First-principles data

HfTi6Sn4 [R-3m] / r²SCAN / stiffness coefficient c11: 182 GPa / stiffness coefficient c12: 64.9 GPa / stiffness coefficient c13: 64.0 GPa / stiffness coefficient c33: 250 GPa / stiffness coefficient c44: 32.5 GPa / stiffness coefficient c14: -20.3 GPa
EuAl3(BO3)4 [C2] / HSE / calculated minimum direct band gap: 2.98 eV
Li7FeO5F [P1] / r2SCAN+U / me* at 4° from b: 8.4 m₀ / electron eff. mass (4° off the (100) normal): 10 m₀
Fe5Co3NiPd [Cm], uniaxial ε_[010] = +1.5%, ε⊥ = 0 / EAM (force field) / strain energy: 2.400 meV/atom / applied uniaxial stress (σ > 0 for tension): 4.274 GPa
ZrMn2Ga5 [I4/mmm] / r²SCAN / principal EFG component Vzz at the Zr site: 0.51 ×10²¹ V/m² / zirconium electric field gradient (EFG) asymmetry parameter: 0.00 / magnitude of e²qQ/h at the Zr site: 2.15 MHz / highest NQR transition frequency for Zr: 0.646 MHz / principal EFG component Vzz at the Mn site: 3.98 ×10²¹ V/m² / manganese electric field gradient (EFG) asymmetry parameter: 0.00
Sr2Ca(PO4)2 [R-3m] / HSE / calculated bandgap: 7.4 eV
Ca3Al3NbSi2O14 [P321], O vacancy, site 2d at 1/3 2/3 0.78, in the growth that favours it most / r2SCAN with HSE06 band edges (remark: further charges may be stable) / defect formation energy E^f for a mid-gap Fermi level: -0.28 eV
NbMnCoPt [Pmmm] / RPA@PBEsol (remark: doubtful: it includes the strain energy of another functional's geometry) / formation energy per atom: -0.3 eV atom⁻¹